Calculated properties

- Ba8Al10O5(BO3)12 (space group P-1), interstitial O: hybrid DFT (HSE06) charge-state transition level (+/0) referenced to the VBM 0.98 eV, charge-state transition level (+/0) under the CBM 5.27 eV, charge-state transition level (0/−) referenced to the VBM 2.76 eV, charge-state transition level (0/−) under the CBM 3.49 eV, charge-state transition level (−/2−) referenced to the VBM 3.23 eV, charge-state transition level (−/2−) under the CBM 3.02 eV